First-principles data

Na2Li2SrP2 in No. 166
functional: LC-ωPBE
unit cell volume (hexagonal axes, 21 atoms): 425.5 Å³

LiH3NBr in No. 4
functional: MACE-MPA-0+D3(BJ) (machine-learned potential)
unit cell volume: 156.6 Å³
number of atoms in the cell: 12

SnCdTe2 in No. 166
functional: DFT-PBEsol
unit cell volume (hexagonal axes, Z = 3): 347.3 Å³

hexagonal disodium carbonate
functional: DFT-HSE06
unit cell volume: 148.1 Å³
number of formula units Z: 2